When PdPt2B (Cmcm) is calculated with r²SCAN, the unit cell volume (16 atoms) is 213.9 Å³.
We ran r²SCAN on tetragonal Li₂Ca₃C₄ (#139) and found that its unit cell volume (18 atoms) is 284.8 Å³.
We ran r²SCAN on orthorhombic Sr₃Pd₃Si₂ (#62) and found that its volume of the unit cell is 746.9 Å³ and its number of atoms in the cell is 32.
When monoclinic CuAlI₄ (#12) is calculated with PET-OMAD-S+D3(BJ) (machine-learned potential), the cell volume (12 atoms) is 330.0 Å³.
When tetragonal MgZr₃N₄ (#139) is calculated with N12, the volume of the conventional unit cell (Z = 2) is 181.1 Å³.
When PbSb2S4 (R-3m) is calculated with r²SCAN, the unit cell volume (hexagonal axes) is 539.7 Å³, the number of atoms in the cell is 21 and the volume per atom is 25.70 Å³.
We ran CHGNet 0.3.0 (machine-learned potential) on monoclinic Mo₂WAl₃O₁₂ (#12) and found that its unit cell volume is 379.4 Å³ and its number of formula units Z is 2.
We ran r²SCAN on TaFe2Rh (P4/mmm) and found that its unit cell volume is 437.1 Å³, its number of formula units Z is 8 and its volume per atom is 13.66 Å³.
We ran GGA-PBEsol on tetragonal PtAu₅ (#123) and found that its cell volume (6 atoms) is 99.61 Å³.
We ran mBEEF on trigonal Sn₆N₆TeS₂ (#162) and found that its unit cell volume is 237.5 Å³ and its number of atoms in the cell is 15.
When tetragonal Sr₂BiTaO₆ (#87) is calculated with CHGNet 0.3.0 (machine-learned potential), the cell volume V is 303.4 Å³, the number of atoms in the cell is 20 and the volume per atom is 15.17 Å³.
We ran GGA-PBEsol on BaSrPo2 (P4/mmm) and found that its volume of the conventional unit cell is 166.6 Å³ and its number of atoms in the cell is 4.
We ran LDA on BaNiO3 (P63mc) (remark: doubtful) and found that its cell volume is 125.9 Å³, its number of formula units Z is 2 and its volume per atom is 12.59 Å³.
We ran r²SCAN+rVV10 on trigonal YHgTc₂O₈ (#164) and found that its unit cell volume is 236.0 Å³, its number of formula units Z is 1 and its volume per atom is 19.67 Å³.
When cubic Ba₂VWO₆ (#225) is calculated with r²SCAN, the unit cell volume (Z = 4) is 527.2 Å³.
When monoclinic SrCaNd₂Co₄ (#6) is calculated with r²SCAN, the unit cell volume is 207.2 Å³, the number of formula units Z is 1 and the volume per atom is 25.90 Å³.
When orthorhombic FeAg₁₂Cd₃ (#25) is calculated with GGA-PBE, the unit cell volume is 289.3 Å³ and the number of atoms in the cell is 16.
When MgSc2Ti (Cmmm) is calculated with PET-MAD-S 1.6 (machine-learned potential), the unit cell volume (8 atoms) is 178.7 Å³ and the volume per atom is 22.34 Å³.
We ran PET-MAD-S 1.6 (machine-learned potential) on hexagonal Ta₂TiCN₂ (#187) and found that its unit cell volume (6 atoms) is 63.61 Å³ and its volume per atom is 10.60 Å³.
When tetragonal Sr₂LaNbO₆ (#123) is calculated with r²SCAN, the cell volume (Z = 1) is 161.2 Å³.
When HT-LiCoO₂ is calculated with r²SCAN, the volume of the conventional unit cell (hexagonal axes, 12 atoms) is 96.78 Å³ and the volume per atom is 8.065 Å³.
We ran r²SCAN on orthorhombic DyPt₃Si₂ (#74) and found that its unit cell volume (24 atoms) is 401.8 Å³.
When hexagonal SrPd₉P₅ (#194) is calculated with r²SCAN, the conventional cell volume (Z = 2) is 507.0 Å³ and the volume per atom is 16.90 Å³.
We ran r²SCAN on cubic Cs₄RaU₃O₁₂ (#204) and found that its unit cell volume is 754.4 Å³, its number of atoms in the cell is 40 and its volume per atom is 18.86 Å³.
We ran r²SCAN on tetragonal ordered CdS₀.₅Te₀.₅ (#123) and found that its volume of the conventional unit cell (4 atoms) is 97.99 Å³.
We ran r²SCAN+D4 on rhombohedral BiTeF (#166) and found that its conventional cell volume (hexagonal axes, 18 atoms) is 482.9 Å³.
When Cu2CdTiS4 (I-42m) is calculated with r²SCAN, the volume of the unit cell is 321.2 Å³ and the number of formula units Z is 2.
We ran r²SCAN+rVV10 on monoclinic Cs₂Zn₃SnP₄ (#8) and found that its cell volume (Z = 2) is 498.4 Å³.
When MnS (Cmc21) is calculated with r²SCAN, the unit cell volume is 171.2 Å³ and the number of atoms in the cell is 8.
We ran r²SCAN+rVV10 on tetragonal YZnAsO (#129) and found that its volume of the unit cell (8 atoms) is 135.8 Å³.
When trigonal Mg₂CdAs₂ (#156) is calculated with r²SCAN, the unit cell volume is 108.6 Å³ and the number of formula units Z is 1.
When tetragonal CsHfIO₆ (#91) is calculated with r²SCAN+rVV10, the cell volume is 570.6 Å³, the number of atoms in the cell is 36 and the volume per atom is 15.85 Å³.